Computed values

According to r²SCAN, Mg2CoH5 (I4mm) has a volume per atom of 8.0 Å³ per atom. According to r²SCAN+rVV10, monoclinic TbTlP2Se6 (P2_1) has a stiffness matrix element C44 of 21.6 GPa, a stiffness matrix element C55 of 13.4 GPa, a stiffness matrix element C66 of 19.0 GPa, a stiffness matrix element C15 of 0.6 GPa, a stiffness matrix element C25 of 2.2 GPa and a stiffness matrix element C35 of 2.7 GPa. According to r²SCAN, tetragonal ZnSrGe3 (I4mm) has a bulk modulus B0 of 61 GPa. At the r²SCAN+rVV10 shifted to the HSE06 gap level, orthorhombic NpAgRbS3 (Cmcm) shows a calculated absorption onset energy minus bandgap of 0.05 eV, a photon energy at which the direct absorption coefficient reaches 10 μm⁻¹ of 2.37 eV, a coefficient of direct absorption for 589 nm light of 2.2 per μm and a photovoltaic efficiency limit of a 0.5 μm film from direct optical transitions of 20.9 %. According to r²SCAN+rVV10 with HSE06 band edges, the Mn_Cd defect in rhombohedral ordered Hg0.25Cd0.75Cl2 (R-3m) has a trap level Et − Ev (0/2−) of 3.58 eV and a trap depth Ec − Et (0/2−) of 0.20 eV. According to r²SCAN, cubic Sc4Ag3AcO12 (Im-3) has a calculated bandgap energy of 1.38 eV. According to r²SCAN+rVV10, melt-quenched amorphous (Ta2O5)0.37(SiO2)0.137(TeO2)0.493 (remark: a learned potential made the glass) has a glass-limit thermal conductivity at 300 K from Cahill's formula of 0.69 W/(m K), a Cahill-Pohl minimum thermal conductivity at high temperature of 0.73 W/(m K), a speed of sound (longitudinal) of 3.67 km s⁻¹ and a shear wave speed of 2.09 km s⁻¹. At the r²SCAN level, AlBa on amorphous HfO2 (remark: a learned potential made the glass) shows a work function of the separated electrode of 2.34 eV and an ideal work of separation with unrelaxed surfaces of 1.98 J/m2. At the r²SCAN level, tetragonal RhNi2Fe (P4/mmm) shows a Fe–Rh nearest-neighbor distance of 2.54 angstrom and a shortest Ni–Ni distance of 2.54 angstrom. At the r²SCAN level, HoErO2S (P3m1) shows a conduction-band effective mass parallel to the ab plane of 0.62 m_0 and an electron effective mass along the c axis of 0.82 m_0. According to HSE06 with spin–orbit coupling, orthorhombic Bi2ZnCa2 (Cmc2_1) has a thermoelectric power of the undoped crystal parallel to the c axis at 300 K of 29 μV K⁻¹, a thermoelectric power of the undoped crystal parallel to the c axis at 600 K of 43 μV K⁻¹ and a thermoelectric power of the undoped crystal parallel to the c axis at 900 K of 49 μV K⁻¹. At the r²SCAN+U level, monoclinic Rb2Ni(SO4)2·6H2O (P2_1/c) shows an energy above hull (E_hull) of 0.0 meV atom⁻¹ and a density of 2.62 g/cc. At the r²SCAN level, orthorhombic Al2MoO10Te2 (Pnma) shows a Mo–O nearest-neighbor distance of 1.72 angstrom, an Al–O nearest-neighbor distance of 1.86 angstrom and a Te–O nearest-neighbor distance of 1.87 angstrom. At the r²SCAN level, HfIr (P4/mmm) (on the lattice of NbIr) shows a lowest zone-center optical phonon frequency (negative if imaginary) of 129.3 cm⁻¹. According to r²SCAN+rVV10, a two-dimensional structure of rhombohedral calcium iodide (R-3m) (4-layer slab) has an E_vac − E_CBM of 2.82 eV. According to r²SCAN, HfMo3 (Immm) has a ħω_p (intraband, unscreened) of 6.12 eV, an unscreened plasma energy (minimum over polarisation directions) of 5.51 eV, a lowest plasmon excitation energy of 11.01 eV, a −ε1/ε2 at 633 nm of 0.16, an opaque-surface solar absorptance α_sol of 34 % and a T_lum (film thickness 10 nm) of 15 %. According to r²SCAN, orthorhombic PtSrGe2 (Cmcm) has a width of the hyperbolic frequency range of 0.00 eV and a ⟨ε2^inter⟩ (800–2500 nm) of 24. At the r²SCAN+U level, orthorhombic CoAcSrO4 (Ama2) shows an E_form of -2.69 eV atom⁻¹. At the r²SCAN level, hexagonal SnZnLa(10-10) (P6_3/mmc) (terminated by 0.5 La (out of 2 La) over Zn (out of ZnSn), Sn (out of ZnSn), 1.5 La (out of 2 La) and ZnSn) shows a scalar surface stress ½ Tr f (positive if tensile) of 0.8 N/m. At the r²SCAN level, trigonal Cs3BiP2O8 (P-3m1) shows a 5p-projected electron count per Cs site in the occupied bands of 5.9, a band center ε_5p − E_VBM of occupied Cs states of -6.73 eV, a 6s-projected electron count per Bi site in the occupied bands of 1.8, a band center ε_6s − E_VBM of occupied Bi states of -7.71 eV, a 6p-projected electron count per Bi site in the occupied bands of 1.2 and a band center ε_6p − E_VBM of occupied Bi states of -5.23 eV. At the r²SCAN+rVV10 level, In4I3Br (P2/c) shows an E_form of -0.54 eV atom⁻¹. At the r²SCAN level, cubic HfLa7 (Fm-3m) (remark: metallic, and in good metals electrons carry most of the heat) shows a K/G of 2.06, a longitudinal sound velocity of 2.55 km s⁻¹, a shear sound velocity of 1.38 km s⁻¹, an average sound velocity of 1.54 km s⁻¹, a T_Debye of 142 K and a minimum lattice thermal conductivity κ_min of 0.28 W/(m K). At the r²SCAN+D3(BJ) level, orthorhombic Na2KP(010) (Pmmn) (16.0-Å-thick slab) shows a surface ionisation energy of 2.64 eV. According to r²SCAN+rVV10, rhombohedral Np3Tl3NaS8 (R-3m) has a hole eff. mass (ab plane) of 1.5 m_0 and an effective mass of holes in the c direction of 1.5 m_0. At the r²SCAN+rVV10 level, monoclinic PtNb2S6 (C2/m) (remark: metallic, and in good metals electrons carry most of the heat) shows a K/G of 1.70, a longitudinal sound velocity of 3.99 km s⁻¹, a shear sound velocity of 2.29 km s⁻¹, an average sound velocity of 2.54 km s⁻¹, a T_Debye of 282 K and a minimum lattice thermal conductivity κ_min of 0.66 W/(m K). At the r²SCAN level, trigonal IrYCaO6 (P-31c) shows a 4d-projected electron count per Y site in the occupied bands of 1.1, a normalized first moment of the occupied Y 4d projected density of states about EF of -3.35 eV, a 5d-projected electron count per Ir site in the occupied bands of 5.8, a normalized first moment of the occupied Ir 5d projected density of states about EF of -5.81 eV, a 2p-projected electron count per O site in the occupied bands of 4.9 and a normalized first moment of the occupied O 2p projected density of states about EF of -2.77 eV. According to r²SCAN+rVV10 with HSE06 band edges, O vacancy in AsPO4 (P21/m) (site 4f at 0.2 0.56 0.23) (remark: further charges may be stable; By its imaginary polar vibration the perfect crystal would distort at 0 K, and these numbers are for the undistorted form) has a trap level Et − Ev (2+/0) of 3.07 eV and a trap depth Ec − Et (2+/0) of 3.07 eV. According to r²SCAN, BaAu6In4 (P-6) has a volume per atom of 22.4 Å³ per atom. At the HSE06 level, trigonal barium disilicide (P-3m1) (+0.75% (11-20) biaxial strain) shows a density of states within about 0.2 eV of the Fermi energy of 0.201 states/eV per atom and an average Fermi velocity of 6.698 10⁵ m/s. According to HSE06, the (10-14) surface of Be2(BO3)F (R-3c) (ending in O over Be, from the bulk band edges) has a surface ionisation energy of 9.42 eV. At the r²SCAN level, orthorhombic PtCaSb (Pnma) shows a stiffness matrix element C11 of 121 GPa, a stiffness matrix element C12 of 49.3 GPa, a stiffness matrix element C13 of 58.7 GPa, a stiffness matrix element C22 of 165 GPa, a stiffness matrix element C23 of 91.2 GPa and a stiffness matrix element C33 of 159 GPa. At the PET-OMAD-S (machine-learned potential) level, cubic Mo2MgO4 (Fd-3m) (external pressure of 12 GPa) shows a lowest zone-center optical phonon frequency (negative if imaginary) of -382.2 cm⁻¹.